Calculated properties

Calculations on Y2CrO6 (C2/c) with DFT (r2SCAN) yield an atomic volume of 12.3 Å^3/atom.
Calculations on triclinic Bi2SnO4 (P-1) with r²SCAN+rVV10 yield an atomic volume of 17.3 Å^3/atom.
With DFT (r2SCAN), we obtain for hexagonal ScAg3Zn2 (P63/mmc) a dip position in the reflection spectrum of 440 nm and a reflectivity at the bottom of the spectral dip of 45 %.
Calculations on hexagonal Mg2Rh12P7 (P-6) with DFT (r2SCAN) yield an average Bader volume of Mg of 6.0 Å³, an average Bader volume of Rh of 15.6 Å³ and an average Bader volume of P of 13.5 Å³.
Calculations on Fm-3m PbSe(110) on Pbcn MgTe2O5(001) with r²SCAN+rVV10 with HSE06 band edges yield a valence band offset E_v(PbSe) − E_v(MgTe2O5) of 0.865 eV and a conduction band offset E_c(PbSe) − E_c(MgTe2O5) of -2.10 eV.
With DFT (r2SCAN), we obtain for tetragonal CaPt3Si (I4mm) an unscreened intraband plasma energy of 3.25 eV, a smallest eigenvalue of the unscreened plasma frequency tensor of 3.18 eV, a lowest plasmon energy of 13.90 eV, a −ε_1/ε_2 at 633 nm of 0.18, an opaque-surface solar absorptance α_sol of 41 % and a VLT (10 nm film) of 21 %.
With DFT (r2SCAN), we obtain for rhombohedral Ti2N (dititanium nitride) (R-3m) a frequency of the lowest Γ-point optical mode (negative values denote imaginary frequencies) of 227.5 cm-1.
With DFT (r2SCAN), we obtain for tetragonal Ti5Nb2Co2Pd (P4/mbm) a nearest-neighbour bond length d(Ti–Co) of 2.35 Å, a nearest-neighbour bond length d(Ti–Pd) of 2.68 Å and a nearest-neighbour bond length d(Nb–Co) of 2.85 Å.
Calculations on La2H2ClI3 (P3m1) with HSE06+BSE (remark: doubtful) yield a binding energy of the lowest zero-momentum exciton of 0.519 eV and a refractive index at λ = 589 nm from the Bethe–Salpeter equation of 2.354.
With DFT (r2SCAN), we obtain for orthorhombic SrAgSn2 (Cmcm) (remark: elastically unstable) a 44 component of the elastic stiffness tensor in Voigt notation of -17.5 GPa, a 55 component of the elastic stiffness tensor in Voigt notation of 38.7 GPa and a 66 component of the elastic stiffness tensor in Voigt notation of 20.3 GPa.
Calculations on triclinic Ba6Nb5S17 (P1) with r²SCAN+rVV10 yield a magnetic moment of 0.00 μB per atom.
With r²SCANh, of the electrons alone, at long wavelengths, we obtain for ZnTi3O7 (R3) a Δn of 0.210 and an index of refraction (n) of 2.250.
Calculations on orthorhombic C15H16N4O4 (C2221) with hybrid DFT (HSE06) yield a calculated VBM–CBM gap of 3.24 eV.
Calculations on substitutional vanadium on the Ga site in monoclinic Ag2Ga2SeS3 (C2) with r²SCAN with HSE06 band edges yield a (2+/1+) CTL above the VBM of 0.04 eV, a (2+/1+) CTL below the CBM of 1.99 eV, a (1+/0) CTL above the VBM of 0.68 eV and a (1+/0) CTL below the CBM of 1.35 eV.
With r²SCAN+rVV10, we obtain for orthorhombic K2FeVS4 (Fddd) an energy separation to the next valence band of the same spin of 0.00 eV.
With r²SCAN+rVV10, we obtain for triclinic C18H16CoN6O2S2 (P-1) a magnetic moment of 0.07 μB per atom.